First-principles data

crystal & symmetry & theory & L* (CIELAB colour) & CIELAB red-green coordinate a* & yellowness (b*) & colour coordinate C* (CIELAB) \\
\hline
Ca5Mg4 & C2/m & r2SCAN & 87 & 0.00 & 5 & 5 \\
Pt12In3Al & P4/mmm & r2SCAN & 85 & -7 & 5 & 8 \\
Rh2FeGa & Fm-3m & r2SCAN & 79 & 0.00 & -3 & 3 \\
CaScAu4Zn2 & R-3m & r2SCAN & 84 & 1 & 5 & 5 \\
NbW7 & P4/mmm & r2SCAN & 79 & 1 & 3 & 3 \\
Sr2Au3InGa4 & P-4m2 & r2SCAN & 84 & -6 & 8 & 11 \\
SrLa2YCo & P4/mmm & r2SCAN & 79 & -5 & -2 & 5 \\
Hf2NiP2 & P63/mmc & r2SCAN & 78 & -4 & 1 & 4 \\
Mg5Pt6Ge & Cmmm & r2SCAN & 79 & 4 & 0.00 & 4 \\
MgCrAu6 & P4/mmm & r2SCAN & 84 & 4 & 10 & 10 \\
1T-PdSe2 & P-3m1 & r2SCAN+rVV10 & 87 & -2 & 0.00 & 2 \\
La2CuZn16 & R3m & r2SCAN & 85 & -2 & -2 & 2 \\
Y5Ge2Sb2 & Cmce & r2SCAN+rVV10 & 71 & 1 & 6 & 6 \\
CaLa6Zn5 & Cmmm & r2SCAN & 83 & 1 & 0.00 & 1 \\
RhNb3Te6 & P6_322 & r2SCAN & 70 & 2 & -4 & 5 \\
HoRuGe & Pnma & r2SCAN & 74 & 2 & 1 & 2 \\
TiNiCuZn & F-43m & r2SCAN & 78 & -3 & 5 & 6 \\
TaNbPdPt & P4mm & r2SCAN & 79 & -2 & 1 & 3 \\
Ba2AuSi & Cmcm & r2SCAN & 66 & -4 & 7 & 8 \\
LaYNi4 & F-43m & r2SCAN & 81 & -4 & 1 & 4 \\
Sc2V4Si3C3 & C2/c & r2SCAN & 74 & 2 & 2 & 3 \\
Rb3K2BaBr6 & C2/m & r2SCAN+rVV10 & 19 & -2 & -9 & 9 \\
α-Ce & - & r2SCAN & 89 & -3 & 1 & 3 \\
Ba2PtGe & P21/m & r2SCAN & 70 & -2 & 1 & 2 \\
Mg2Co3Sn & R-3m & r2SCAN & 79 & 1 & 3 & 3 \\
AuGaBi3 & Ima2 & r2SCAN+rVV10 & 88 & 2 & 4 & 4 \\
MoCr & Pm-3m & r2SCAN & 82 & -1 & 2 & 2 \\
Hf2SnC MAX phase & - & r2SCAN & 74 & 1 & -2 & 2 \\
Sc2ZnSi2 & P4/mbm & r2SCAN & 74 & 1 & -4 & 4 \\
PtTe2 & P-3m1 & r2SCAN+rVV10 & 84 & -3 & 1 & 3 \\
Zr2RhB6 & Pbam & r2SCAN & 74 & 2 & 0.00 & 2 \\
Ti2MoSn & P4/mmm & r2SCAN & 79 & 1 & 4 & 4 \\